First-principles data

PET-MAD-S 1.6 (machine-learned potential) predicts that Sn3AlIr2Cd2 (space group #8) has a unit cell volume of 316.3 Å³, a number of atoms in the cell of 16 and a volume per atom of 19.77 Å³.
r2SCAN predicts that Zn2SnGeP4 (space group I-4) has a volume of the unit cell of 339.7 Å³ and a number of atoms in the cell of 16.
LDA predicts that Ra2YBiO6 (space group C2/m) has a volume of the conventional unit cell of 316.7 Å³, a number of formula units Z of 2 and a volume per atom of 15.84 Å³.
PBE gives Mg2SSe (space group #156) a unit-cell volume of 99.74 Å³ and a number of formula units Z of 1.
r2SCAN predicts that SnHgAgCuSe4 (space group #82) has a conventional cell volume (Z = 2) of 421.5 Å³.
r2SCAN predicts that MnGe4Se5 (space group #71) has a unit cell volume of 436.0 Å³ and a number of atoms in the cell of 20.
PBEsol predicts that ZnCdTe2 (space group P4/mmm) has a conventional cell volume (4 atoms) of 100.1 Å³.
rVV10 predicts that PdSnPt2Se8 (space group #2) has a volume of the unit cell (12 atoms) of 273.4 Å³.
r2SCAN predicts that Ta2GaC MAX phase (space group P63/mmc) has a volume of the unit cell (Z = 2) of 113.6 Å³ and a volume per atom of 14.20 Å³.
r2SCAN gives InMgF5 (space group #15) a volume of the unit cell of 366.0 Å³, a number of formula units Z of 4 and a volume per atom of 13.07 Å³.
r²SCAN-L gives CdFrCl3 (space group #194) a unit-cell volume (10 atoms) of 307.2 Å³ and a volume per atom of 30.72 Å³.
MACE-MPA-0 (machine-learned potential) predicts that TiZrSr2O6 (space group #99) has a volume of the unit cell of 137.7 Å³ and a number of formula units Z of 1.
PBEsol gives LaNiO3 (space group Imma) a cell volume V of 218.7 Å³ and a number of formula units Z of 4.
r2SCAN gives PbRh2Si (space group #59) a unit cell volume of 137.8 Å³ and a number of atoms in the cell of 8.
PBEsol gives CdMg7O8 (space group #65) a conventional cell volume of 316.9 Å³ and a number of atoms in the cell of 32.
r²SCAN+rVV10 gives Sr2K7Te3 (space group #164) a unit cell volume (12 atoms) of 688.8 Å³.
PBEsol gives RhMnHf2 (space group #225) a unit cell volume of 255.6 Å³ and a number of atoms in the cell of 16.
r²SCAN+U predicts that Fe5W(PO4)6 (space group P1) has a unit cell volume of 443.2 Å³ and a number of atoms in the cell of 36.
SCAN gives Bi2InTl (space group #123) a cell volume (4 atoms) of 121.7 Å³.
PBEsol predicts that AlHfN (space group #31) has a unit cell volume (Z = 2) of 77.83 Å³.
PET-OMAD-S (machine-learned potential) predicts that ZnCuRhSc (space group #216) has a unit cell volume of 230.2 Å³, a number of formula units Z of 4 and a volume per atom of 14.39 Å³.
r2SCAN gives HfMoTiC3 (space group #156) a volume of the conventional unit cell (12 atoms) of 164.2 Å³.
PBEsol gives Sn4Ag (space group #125) a volume of the unit cell of 250.4 Å³ and a number of formula units Z of 2.
r2SCAN gives Zn3Pt4Ti (space group #51) a volume of the conventional unit cell of 232.0 Å³ and a number of atoms in the cell of 16.